DFT results

Cd2SeS (P-4m2, tetragonal), fluorine on the selenium site, optimal growth conditions for forming the defect; r2SCAN+rVV10 with HSE06 band edges (remark: further charges may be stable); E_form at the VBM (q = +1) -0.32 eV; E_form at the VBM (q = -1) 3.03 eV
LaCuZr2N4 (Cmcm, orthorhombic); r2SCAN; energy above the hull (EAH) 0.0 meV/atom; E_coh 6.28 eV/atom; ρ 7.09 g cm⁻³
BeZnPb2As4 (Ama2); PET-MAD-S 1.6 (machine-learned potential); compression modulus 56 GPa
RaCeMn2O5 (P4/mmm, tetragonal); r2SCAN+U; mean atomic volume 14.0 Å^3/atom
MoGa5 (R-3c, rhombohedral); r2SCAN; reflectance at a wavelength of 450 nm 55 %; reflectance at a wavelength of 550 nm 53 %; reflectance at a wavelength of 633 nm 54 %; reflectance at a wavelength of 650 nm 54 %
BaZr0.619Ti0.381O3 (Pm-3m, cubic), random alloy; r2SCAN; average Zr–O bond length 2.10 Å; average Ti–O bond length 2.02 Å
Sr6ScCr(BO3)6 (R-3, rhombohedral); r2SCAN+U; compression modulus 97 GPa
C16H19NO3S (P1); r2SCAN+rVV10 shifted to the HSE06 gap; index of refraction for 589 nm light polarized perpendicular to the bc-plane 1.59; refractive index (589 nm, 33° from c) 1.85; refractive index for 589 nm light polarised at an angle of 24° to the b-axis 1.93
Au6InSn (Cmmm, orthorhombic), +1.5% [100]/[010] shear strain; r2SCAN; reflectivity R(λ = 589 nm) 73.92 %; real refractive index (589 nm) 1.701; k (589 nm) 4.335; real refractive index (193 nm) 1.187; k (193 nm) 1.763
K8BeZr6Cl20 (Fm-3m, cubic); r2SCAN+rVV10; shortest Be–Zr bond length 2.33 Å; shortest Zr–Cl bond length 2.60 Å; shortest K–Cl bond length 2.93 Å
ZrCrZn11 (C2/m, monoclinic); r2SCAN; ⟨V_Bader⟩(Zr) 16.7 Å3; ⟨V_Bader⟩(Cr) 12.6 Å3; ⟨V_Bader⟩(Zn) 14.8 Å3
YbAu2 (I4/mmm, tetragonal); r2SCAN; formation energy from the elements -0.82 eV/atom